{"formula": "BaSr2SnSe4", "sg": "Imma", "xc": "HSE", "calculated minimum direct energy gap [eV]": 2.46, "bandgap calculated with spin–orbit coupling (SOC) [eV]": 2.41, "calculated spin-orbit-corrected direct band-gap energy [eV]": 2.41}
{"formula": "ScFe3B2", "sg": "P6/mmm", "xc": "r²SCAN", "plasma energy ħω_p [eV]": 4.30, "vF,rms [×10⁵ m/s]": 4.37, "resistivity–mean free path product (ρλ) [×10⁻¹⁶ Ω m²]": 13.8, "lowest free-carrier plasma energy [eV]": 2.69, "highest plasma frequency ωp in any direction [eV]": 6.40, "figure of merit ρλ along the optimal transport axis [×10⁻¹⁶ Ω m²]": 7.10}
{"formula": "InV(PO4)2", "sg": "C2/m", "xc": "r2SCAN+U", "C11 [GPa]": 150, "C12 [GPa]": 78.6, "C13 [GPa]": 51.5, "C22 [GPa]": 291, "C23 [GPa]": 94.7, "C33 [GPa]": 168}
{"formula": "Ca2RhIr3Ga4", "sg": "P-4m2", "xc": "r²SCAN", "average QTAIM charge of Ca [e]": 1.46, "average QTAIM charge of Rh [e]": -0.71, "average QTAIM charge of Ir [e]": -1.35, "average QTAIM charge of Ga [e]": 0.46}
{"formula": "Ca2Mg2SnGe", "sg": "Imma", "xc": "r²SCAN", "remark": "doubtful: the gap is so narrow that the bands may be inverted", "direction-averaged hole mass mh (harmonic mean) [m0]": 0.261}
{"formula": "Nb3As2Te2", "sg": "P-3m1", "xc": "optB86b-vdW", "mass per unit volume [g/cm3]": 7.60, "E_hull (compound itself excluded from the hull) [meV per atom]": 50, "DOS at EF [per eV per atom]": 0.64}
{"formula": "Mg5Ga2Al", "sg": "P63/mmc", "xc": "r²SCAN", "EFG tensor eigenvalue Vzz for Ga [×10²¹ V/m²]": 0.66, "gallium electric field gradient (EFG) asymmetry parameter": 0.00, "magnitude of e²qQ/h at the Ga site [MHz]": 2.73, "highest Ga NQR frequency [MHz]": 1.37, "EFG tensor eigenvalue Vzz for Al [×10²¹ V/m²]": -0.83, "aluminum electric field gradient (EFG) asymmetry parameter": 0.00}
{"formula": "Ca2ZnSbAs", "sg": "P21/m", "xc": "r2SCAN+rVV10 shifted to the HSE06 gap", "calculated onset energy in excess of the band gap Eg [eV]": 0.97, "direct absorption onset at α = 10 μm⁻¹ [eV]": 2.17, "α at 589 nm (direct transitions only) [per μm]": 7.0, "ideal solar cell efficiency for a 0.5 μm thick absorber with direct absorption only [%]": 11.3}
{"formula": "fluorite-type SrCl2", "sg": "Fm-3m", "xc": "PET-OMat, Reuss's bound at 300 K, on a structure that the potential relaxed and DFT didn't", "bulk modulus B [GPa]": 30, "experiment": "bulk modulus = 34.3 GPa"}
{"formula": "Ba4CmIr3O12", "sg": "C2/m", "xc": "r²SCAN", "V/N [Å^3/atom]": 14.9}
{"formula": "Sc2GeTe", "sg": "R3m", "case": "point defect Se_Te, 1 in 7", "xc": "LDA", "average DOS within approximately ±0.4 eV of the Fermi level [states/eV per atom]": 0.407}
{"formula": "TlTcBr6", "sg": "C2/m", "xc": "r2SCAN+rVV10", "effective mass of electrons in the layer plane [m0]": 0.44, "density of states effective mass for electrons [m0]": 1.2, "NC (300 K) [cm^-3]": 3.1e+19, "energy difference from the first conduction band to the next with the same spin [eV]": 0.82, "effective mass (holes) [m0]": 0.49, "hole effective mass parallel to the layers [m0]": 0.33}